Q: What does DFT (r2SCAN) give for Zr2FeRh [Fm-3m]?
A: The unit cell volume (16 atoms) is 274.7 Å³.